{"compound": "Ga3ZnCa4(100) slab", "space_group": "Pmm2, no. 25", "system": "Ca2ZnGa termination above Ca2Ga2", "method": "DFT (r2SCAN)", "E_vac − EF [eV]": 2.73}
{"compound": "Pd4CaGe2(001) slab", "space_group": "P42/mnm, no. 136", "system": "7.7 Å film", "method": "DFT (r2SCAN)", "E_vac − EF [eV]": 4.01}
{"compound": "CoNi3Si4", "space_group": "Pm", "system": "(001) surface, ending in Si over Ni", "method": "DFT (r2SCAN)", "E_vac − EF [eV]": 4.59}
{"compound": "CrNbS5", "space_group": "P21/m", "system": "(20-1) surface, ending in 2 S (out of NbS2) over Nb (out of NbS2), S, S, S and Cr", "method": "r2SCAN+rVV10", "E_vac − EF [eV]": 4.89}